With HSE06, we obtain for Sr2InTaO6 in P21/c a cell volume V (20 atoms) of 267.4 Å³ and a volume per atom of 13.37 Å³. With r²SCAN, we obtain for InGa2SbAs2 in Cm, monoclinic a unit cell volume of 318.9 Å³ and a number of formula units Z of 2. With r²SCAN+rVV10, we obtain for rubidium metatitanate in Cmce, orthorhombic a conventional cell volume of 933.1 Å³ and a number of formula units Z of 8. With PET-OMat-S (machine-learned potential), we obtain for GeSi2C2Sn in P3m1 a cell volume V (12 atoms) of 189.4 Å³. Calculations on sodium cyanate in Ima2, orthorhombic with GGA-PBE yield a cell volume V (16 atoms) of 232.6 Å³. Calculations on beta-quartz germanium dioxide with MACE-MPA-0 (machine-learned potential) yield a cell volume V (9 atoms) of 150.9 Å³ and a volume per atom of 16.77 Å³. Calculations on tungstenite (tungsten disulfide) in P63/mmc, hexagonal with rVV10 yield a unit cell volume of 111.8 Å³ and a number of formula units Z of 2. Calculations on rock-salt potassium bromide in Fm-3m, cubic with GGA-PBE yield a unit-cell volume (8 atoms) of 299.2 Å³. With LDA, we obtain for RhCoCdAl in F-43m a unit cell volume of 215.3 Å³ and a number of atoms in the cell of 16. With GGA-PBEsol, we obtain for NaCl-type scandium bismuthide a volume of the conventional unit cell (8 atoms) of 209.7 Å³. With vdW-DF3-opt2, we obtain for AuCu3-type YTl3 in Pm-3m, cubic a volume of the unit cell of 105.1 Å³ and a number of formula units Z of 1. With r²SCAN, we obtain for Mg2Au in P4/mmm, tetragonal a cell volume V of 113.2 Å³, a number of atoms in the cell of 6 and a volume per atom of 18.87 Å³. Calculations on Cs2Sn2Br3I3 in Cmmm, orthorhombic with GGA-PBEsol yield a conventional cell volume of 847.2 Å³, a number of formula units Z of 2 and a volume per atom of 42.36 Å³. Calculations on Sc3BSn in Pm-3m with GGA-PBE yield a conventional cell volume of 100.8 Å³ and a number of atoms in the cell of 5. Calculations on Y6Hf5N9 in R-3m, rhombohedral with r²SCAN yield a unit-cell volume (hexagonal axes, Z = 3) of 870.6 Å³. Calculations on Nb3InBi in I4mm, tetragonal with r²SCAN+rVV10 yield a conventional cell volume of 198.8 Å³ and a number of atoms in the cell of 10. Calculations on La2IrCu3Sn4 in P-4m2, tetragonal with r²SCAN yield a conventional cell volume of 216.7 Å³ and a number of formula units Z of 1. Calculations on AlGaNAs in Pmm2 with GGA-PBEsol yield a unit cell volume of 192.1 Å³ and a number of formula units Z of 3. Calculations on Y2InSn3 in Cmmm, orthorhombic with optB86b-vdW yield a cell volume V of 305.5 Å³, a number of formula units Z of 2 and a volume per atom of 25.46 Å³. With PET-OMATPES (a learned potential that was trained on r²SCAN), at its own relaxed structure and not DFT's, we obtain for B2 thallium bromide a unit-cell volume of 63.88 Å³ and a number of formula units Z of 1. With PBE+D3, we obtain for beta-cadmium diphosphide in P43212, tetragonal a cell volume V of 549.8 Å³ and a number of atoms in the cell of 24. With SOGGA11, we obtain for KAlGeO4 in I-4, tetragonal a cell volume (14 atoms) of 247.7 Å³. With PET-OMat-S+D3(BJ) (machine-learned potential), we obtain for GaIn3Sb2As2 in Pmm2, orthorhombic a unit-cell volume of 241.4 Å³, a number of formula units Z of 1 and a volume per atom of 30.17 Å³. Calculations on Pd5Ga2 in Pnma with r²SCAN yield a conventional cell volume (Z = 4) of 410.5 Å³. With GGA-PBEsol, we obtain for HgCdSeTe in I212121, orthorhombic a unit cell volume of 503.2 Å³ and a number of formula units Z of 4. Calculations on hcp cobalt with HSE06 (remark: doubtful: it relaxed to a cell whose proportions differ from the given one's by over 8%) yield a cell volume V of 24.00 Å³ and a number of atoms in the cell of 2. Calculations on NaPt2Cu3 in Cmmm, orthorhombic with r²SCAN yield a unit cell volume (12 atoms) of 188.6 Å³ and a volume per atom of 15.72 Å³. With PET-MAD-S 1.6 (machine-learned potential), we obtain for Si4CSn3 in Cm a unit cell volume (16 atoms) of 359.9 Å³. With rVV10, we obtain for Hf4NiAl in I422 a unit-cell volume (12 atoms) of 231.7 Å³ and a volume per atom of 19.31 Å³. With r²SCAN, we obtain for Cd3SbBr2Cl in Pm a cell volume V (7 atoms) of 263.0 Å³. Calculations on Gd2Zn6Ge3 in P-62m, hexagonal with PBE+U yield a volume of the conventional unit cell of 204.4 Å³ and a number of atoms in the cell of 11. With PET-OMat-S (machine-learned potential), we obtain for ordered Sn0.25Ge0.75Se0.5Te0.5 in Cm, monoclinic a unit-cell volume (16 atoms) of 437.7 Å³.